Computed values

Formula  Symmetry  Functional  Result
strontium indium ruthenium oxide (SrIn2RuO6)  P63  DFT (r2SCAN)  cell volume V (Z = 6) 791.4 Å³; volume per atom 13.19 Å³
LiScBiNbO6  Pm  DFT (PBEsol)  volume of the unit cell (Z = 1) 133.0 Å³
Ti4N5  I4/m  DFT (r2SCAN)  conventional cell volume 183.1 Å³; number of atoms in the cell 18
Co2Pd3GeSb  Fd-3m  DFT (PBE)  conventional cell volume 1790 Å³; number of atoms in the cell 112
strontium calcium gallium silicide (SrCa2Ga2Si2)  Immm  DFT (r2SCAN)  unit cell volume 343.8 Å³; number of atoms in the cell 14; volume per atom 24.56 Å³
Mg2GeS2Te  Cm  DFT (r2SCAN)  cell volume (12 atoms) 254.0 Å³; volume per atom 21.17 Å³
hafnium ruthenium carbide (HfRu3C)  Pm-3m  DFT (PBEsol)  unit cell volume (Z = 1) 65.90 Å³
half-Heusler titanium nickel tin  F-43m  PET-OMATPES (a learned potential that was trained on r2SCAN), at its own relaxed structure and not DFT's  unit cell volume (12 atoms) 206.0 Å³